DFT results

Compound & Symmetry & Functional & Remark & Result \\
\hline
i-MAX Zr$_{2}$Cr$_{4}$Al$_{3}$C$_{3}$ & - & r²SCAN & - & total spin moment 0.00 μB per formula unit \\
Al1 Mn2 Pb1 & P4/mmm & LDA & doubtful: the cells may differ in a second way, such as a distortion that only some of them made, so their differences needn't come from the stated change; another spin order may be lower & net moment per formula unit 6.32 μB \\
Al1 In15 O24 & Aea2 & r²SCAN & - & total spin moment 0.00 μB/formula unit \\
PuIn3 & P4/mmm & r²SCAN & not the ground state & net moment 0.00 μB per formula unit \\